DFT results

r²SCAN+U+rVV10 predicts that CoTl4Br6 (space group Cc) has an energy separation between the spin-up and spin-down valence band maxima of 0.02 eV and an onset of opposite-spin states above the bottom of the conduction band of 0.77 eV.
r²SCAN predicts that BaInBO3F2 (space group P63/m) (absolute temperature 300 K) has a median mean free path of heat carriers of 5.3 nm, a median group velocity of heat-carrying phonons of 2.1 km s⁻¹ and a median relaxation time τ of the heat carriers of 2.5 ps.
r²SCAN gives NiIr (space group C2/m) an atomic volume of 12.4 Å3/atom.
r²SCAN predicts that MnPdZnGa (space group F-43m) has an average QTAIM atomic volume of Mn of 12.2 Å3, an average QTAIM atomic volume of Pd of 18.1 Å3, an average QTAIM atomic volume of Zn of 12.7 Å3 and an average QTAIM atomic volume of Ga of 14.3 Å3.
r²SCAN gives GaInHf4N2(010) surface (space group Pmmn) a specific surface energy of 2.03 J/m².
HSE gives Cu5Ge (space group C2/m) a density of states within about 0.2 eV of the Fermi energy of 0.216 states/eV per atom.
r²SCAN+rVV10 gives Cs3LiU2S6 (space group C2/m) a ⟨q_Bader⟩(Cs) of 0.78 e, a ⟨q_Bader⟩(Li) of 0.92 e, a ⟨q_Bader⟩(U) of 2.11 e and a ⟨q_Bader⟩(S) of -1.25 e.
HSE03 gives the (110) surface of Ti2VSn (space group P4/mmm) (11.7 Å film) a calculated band gap of 0.00 eV.